Simulation summary

When Lu substituting for Sc in CaScB4 in P6/mmm (1 in 4) is calculated with WC, the mean density of states in a window of roughly ±0.4 eV centred on E_F is 0.256 states/eV per atom.
When titanium(III) sulfide (Ti2S3) in Immm, orthorhombic is calculated with DFT-HSE06, the mean density of states in a window of roughly ±0.4 eV centred on E_F is 0.429 states/eV per atom.
We ran HSE12s on Ti3ZrHf2N6 in Cm, monoclinic and found that its mean density of states in a window of roughly ±0.4 eV centred on E_F is 0.308 states/eV per atom.
We ran HSE12 on PtPdV6 in P-4m2, tetragonal (m/n superlattice, m = 2, n = 2) and found that its mean density of states in a window of roughly ±0.4 eV centred on E_F is 0.694 states/eV per atom.
We ran r2SCAN-L on Cu2NiPt in Pmm2, orthorhombic and found that its mean density of states in a window of roughly ±0.4 eV centred on E_F is 0.961 states/eV per atom, its degree of spin polarisation around E_F is -30.33 % and its maximum local spin moment is 0.395 μB.
We ran DFT-PBEsol on a neutral H interstitial defect in OsCoAcO6 in P312, trigonal (periodic cell with 27 atoms) and found that its mean density of states in a window of roughly ±0.4 eV centred on E_F is 0.454 states/eV per atom, its degree of spin polarisation around E_F is 23.59 %, its net μ_spin per cell is 5.857 μB and its maximum local spin moment is 1.026 μB.
We ran TASK on C6H8P8S8 in C2/m, monoclinic (under 3 GPa) and found that its mean density of states in a window of roughly ±0.4 eV centred on E_F is 0.137 states/eV per atom.
We ran DFT-PBEsol on Ag12In3Sn in P4/mmm and found that its mean density of states in a window of roughly ±0.4 eV centred on E_F is 0.298 states/eV per atom.
When C14 Zn2Ti in P63/mmc, hexagonal is calculated with DFT-PBEsol, the mean density of states in a window of roughly ±0.4 eV centred on E_F is 0.714 states/eV per atom, the degree of spin polarisation around E_F is -16.88 % and the maximum local spin moment is 0.960 μB.
We ran HSEsol on Hf2Te in C2/m, monoclinic and found that its mean density of states in a window of roughly ±0.4 eV centred on E_F is 0.504 states/eV per atom.
When Mo6VTa9 in Cm, monoclinic (dopants on nearby sites) is calculated with DFT-PBEsol, the mean density of states in a window of roughly ±0.4 eV centred on E_F is 0.897 states/eV per atom and the pairwise interaction energy ΔE_int (positive = repulsive) is -0.063 eV.
When RuFeSi4 in P4/mmm, tetragonal (m/n superlattice, m = 1, n = 1) is calculated with SCAN, the mean density of states in a window of roughly ±0.4 eV centred on E_F is 0.315 states/eV per atom.
When modified-fluorite ruthenium(IV) oxide is calculated with r2SCAN+rVV10, the mean density of states in a window of roughly ±0.4 eV centred on E_F is 0.500 states/eV per atom.
We ran DFT-HSE06 on titanium monoxide (TiO) in P-6m2, hexagonal and found that its mean density of states in a window of roughly ±0.4 eV centred on E_F is 0.042 states/eV per atom.
When In2Cu2Au2TiHf in I-4, tetragonal is calculated with DFT-r2SCAN, the mean density of states in a window of roughly ±0.4 eV centred on E_F is 0.672 states/eV per atom.
When Si on the C site in GaTi2C MAX phase (doped with 12.5% silicon) is calculated with DFT-HSE06, the mean density of states in a window of roughly ±0.4 eV centred on E_F is 0.292 states/eV per atom.
When a neutral Zn antisite on the W site in ZnRu2W in Fm-3m, cubic (periodic cell with 32 atoms) is calculated with DFT-r2SCAN, the mean density of states in a window of roughly ±0.4 eV centred on E_F is 0.357 states/eV per atom.
When a neutral S vacancy in Ag3CrS4 in I-42m, tetragonal (periodic cell with 32 atoms) is calculated with DFT-HSE06, the mean density of states in a window of roughly ±0.4 eV centred on E_F is 0.281 states/eV per atom, the degree of spin polarisation around E_F is 68.97 %, the net μ_spin per cell is 6 μB and the maximum local spin moment is 2.478 μB.
When Sn2Zn4Rh8CdMg in I4/mmm, tetragonal is calculated with optPBE-vdW, the mean density of states in a window of roughly ±0.4 eV centred on E_F is 0.396 states/eV per atom.
When Sc on the Ti site in ordered Hf0.8Ti0.2C in I4/m, tetragonal (1/4 substitution) is calculated with DFT-r2SCAN, the mean density of states in a window of roughly ±0.4 eV centred on E_F is 0.148 states/eV per atom.
When zirconium monotelluride (ZrTe) in P-6m2, hexagonal is calculated with DFT-HSE06, the mean density of states in a window of roughly ±0.4 eV centred on E_F is 0.144 states/eV per atom.
When PbGe14Si in P3m1, trigonal (under 3 GPa) is calculated with optB88-vdW, the mean density of states in a window of roughly ±0.4 eV centred on E_F is 0.119 states/eV per atom.
We ran DFT-HSE06 on Rh substituting for Co in delafossite PdCoO2 in R-3m (1 in 7) and found that its mean density of states in a window of roughly ±0.4 eV centred on E_F is 0.088 states/eV per atom.
When MoPt2 in Immm is calculated with DFT-PBEsol, the mean density of states in a window of roughly ±0.4 eV centred on E_F is 0.587 states/eV per atom.